First-principles data

- SrCa2P2 (space group P-3m1): LAK cell volume (Z = 1) 144.4 Å³
- Ag4InSn3Sb4 (space group Pm): PET-OMat-S (machine-learned potential) cell volume (Z = 1) 296.3 Å³
- BaVO₃F (space group Pnma): DFT (r2SCAN) cell volume 342.0 Å³, number of atoms in the cell 24
- Mg4CuAu2Ge (space group C2/m): DFT-PBEsol cell volume 544.9 Å³, number of atoms in the cell 32
- Cs₃Li₂GeAsP₂ (space group C2/m): rev-vdW-DF2 cell volume (36 atoms) 1002 Å³, volume per atom 27.82 Å³
- C₅Si₃ (space group Cm): revPBE0 cell volume 146.7 Å³, number of formula units Z 2
- LuScCo2Ni2 (space group Imm2): DFT (r2SCAN) cell volume (Z = 2) 168.0 Å³
- alpha-Ti₃C₂Si: DFT (LDA) cell volume 137.6 Å³, number of atoms in the cell 12
- Mg₂SSe (space group R3̄m): DFT-PBEsol cell volume (hexagonal axes) 225.1 Å³, number of atoms in the cell 12
- SrAg₂Se₂ (space group I4/mmm): hybrid DFT (HSE06) cell volume (10 atoms) 237.4 Å³
- Ta₂NbWMo₂ (space group Cmmm): DFT (r2SCAN) cell volume 200.3 Å³, number of atoms in the cell 12, volume per atom 16.69 Å³
- InAl₅ (space group P2/m): DFT-PBEsol cell volume (6 atoms) 106.5 Å³
- Cr2NiO3 (space group P-3m1): DFT-PBE cell volume 59.31 Å³, number of atoms in the cell 6, volume per atom 9.885 Å³
- MgY2 (space group I4/mmm): DFT (LDA) cell volume (6 atoms) 161.7 Å³
- TlMgNpCl₆ (space group P3̄1c): r²SCAN+U cell volume 566.8 Å³, number of formula units Z 2
- CuNbO3 (space group C2/m): DFT (r2SCAN) cell volume (Z = 8) 550.4 Å³